With TM, we obtain for orthorhombic Li$_{2}$MgI$_{4}$ in Cmmm a unit cell volume (14 atoms) of 410.4 Å³.
With DFT (PBE), we obtain for CsCl-type VRu a unit cell volume of 27.23 Å³ and a number of formula units Z of 1.
Calculations on cubic Mn$_{3}$O$_{4}$ with DFT (PBEsol) yield a unit cell volume (56 atoms) of 586.8 Å³ and a volume per atom of 10.48 Å³.
Calculations on HfZr2N3 in I4/mmm with PET-OMAD-S (machine-learned potential) yield a unit cell volume (12 atoms) of 139.7 Å³ and a volume per atom of 11.64 Å³.
With DFT (r2SCAN), we obtain for CaRh3Ge2 in P6/mmm a unit cell volume (6 atoms) of 102.2 Å³.
Calculations on B2NSb in Amm2 with PBE+D3(BJ) yield a unit cell volume (Z = 2) of 108.7 Å³ and a volume per atom of 13.58 Å³.
With DFT (PBEsol), we obtain for hexagonal ZnS in P6$_{4}$22 a unit cell volume (6 atoms) of 104.0 Å³.
Calculations on InGa2As2Sb in Cm with SG4 yield a unit cell volume of 633.6 Å³, a number of atoms in the cell of 24 and a volume per atom of 26.40 Å³.
With hybrid DFT (HSE06), we obtain for KBiO2 in C2/c a unit cell volume (Z = 4) of 315.4 Å³.
With r2SCAN+D3(BJ), we obtain for monoclinic TiMoReS$_{6}$ in Cm a unit cell volume of 321.9 Å³ and a number of formula units Z of 2.
With optB86b-vdW, we obtain for tetragonal BaAuIn$_{3}$ in I4mm a unit cell volume of 277.4 Å³ and a number of formula units Z of 2.
With PET-OMat-S (machine-learned potential), we obtain for Mg3Be2CdTe6 in Cm a unit cell volume of 731.6 Å³, a number of atoms in the cell of 24 and a volume per atom of 30.48 Å³.
Calculations on tetragonal Ag$_{2}$ZnGeTe$_{4}$ in I$\bar{4}$2m with PET-OMAD-S (machine-learned potential) yield a unit cell volume of 478.7 Å³ and a number of formula units Z of 2.
Calculations on orthorhombic Mg$_{2}$Cu$_{2}$Al in Immm with r2SCAN+SOC yield a unit cell volume (Z = 2) of 161.9 Å³.
With SevenNet-l3i5 (machine-learned potential), we obtain for rhombohedral BiNiO$_{3}$ in R3c (remark: doubtful: it relaxed to a cell whose proportions differ from the given one's by over 8%) a unit cell volume (hexagonal axes, 30 atoms) of 383.8 Å³.
Calculations on orthorhombic Y$_{6}$RhPt$_{5}$ in Immm with DFT (r2SCAN) yield a unit cell volume (24 atoms) of 502.8 Å³.
With DFT (r2SCAN), we obtain for zinc-blende InSb in F-43m a unit cell volume (8 atoms) of 281.9 Å³ and a volume per atom of 35.24 Å³.
With DFT (r2SCAN), we obtain for hexagonal TlAg$_{3}$O$_{3}$ in P6$_{3}$/m a unit cell volume of 215.6 Å³ and a number of formula units Z of 2.
With PET-OMAD-S (machine-learned potential), we obtain for orthorhombic BiTaO$_{4}$ in Cmmm a unit cell volume (12 atoms) of 169.1 Å³.
Calculations on Pt with DFT (PBE) yield a unit cell volume (4 atoms) of 62.44 Å³.
Calculations on CaSb2 in P21/m with PET-OMat-S (machine-learned potential) yield a unit cell volume of 174.5 Å³ and a number of formula units Z of 2.
With DFT (r2SCAN), we obtain for monoclinic ScTa$_{5}$C$_{5}$ in C2/m a unit cell volume of 265.3 Å³ and a number of atoms in the cell of 22.
Calculations on trigonal InBNAs in P3m1 with DFT (PBEsol) yield a unit cell volume of 59.20 Å³, a number of formula units Z of 1 and a volume per atom of 14.80 Å³.
With MS-B86bl, we obtain for tetragonal MgAu$_{2}$CoC in P4/mmm a unit cell volume (5 atoms) of 72.07 Å³.